Calculated properties

| Formula | Symmetry | Case | Theory | Remark | Result |
|---|---|---|---|---|---|
| triclinic Ag2RuCO2F6 | P-1 | (001) facet | r²SCAN | - | surface ionisation energy 6.17 eV |
| tetragonal Ca2NiO3Br | P4/nmm | - | r2SCAN+D3(BJ) | - | magnetic moment per atom 0.14 Bohr magnetons per atom |
| orthorhombic Ba2ZnSF4 | Amm2 | - | HSE06 | - | calculated smallest direct band-gap energy Eg,dir 4.44 eV; calculated Eg^SOC 4.44 eV |
| tetragonal Li5La5Si4N12 | P-4b2 | V_{Li} center, site 8i at 0.12 0.29 0.14, in the growth that favours it most | r2SCAN with HSE06 band edges | further charges may be stable | E_form (EF at midgap) 0.75 eV |